According to r2SCAN, Li3Nb7O19 in P63/m has a shortest Li–O distance of 1.87 angstrom and a shortest Nb–O distance of 1.91 angstrom. At the r2SCAN+rVV10 level, SmAsTe in Pnma shows a NN As–As separation of 2.61 angstrom, a shortest Sm–As distance of 3.04 angstrom and a shortest Sm–Te distance of 3.15 angstrom. According to r2SCAN+rVV10, Cs2CuNbSe4 in Fddd has a shortest Nb–Se distance of 2.41 angstrom, a shortest Cu–Se distance of 2.44 angstrom and a shortest Cs–Se distance of 3.66 angstrom. According to r2SCAN, Ca2NiSi2 in C2/m has a shortest Ni–Si distance of 2.31 angstrom and a shortest Ca–Si distance of 2.93 angstrom. At the r2SCAN level, Sr2ZnGa2 in C2/m shows a NN Ga–Ga separation of 2.53 angstrom, a shortest Zn–Ga distance of 2.66 angstrom, a shortest Sr–Zn distance of 3.21 angstrom and a shortest Sr–Ga distance of 3.23 angstrom.